1. calcium titanate (R-3, rhombohedral): DFT-PBEsol unit-cell volume (hexagonal axes, Z = 6) 358.0 Å³
2. Ni4Fe4CoPd5 (Pm): SevenNet-l3i5 (machine-learned potential) unit-cell volume (14 atoms) 179.5 Å³, volume per atom 12.82 Å³
3. indium monoselenide (R3m, rhombohedral): PET-MAD-S 1.6+D3(BJ) (machine-learned potential) unit-cell volume (hexagonal axes) 350.7 Å³, number of formula units Z 6
4. NbZrN2 (C2/m, monoclinic): AM05 unit-cell volume (Z = 4) 177.8 Å³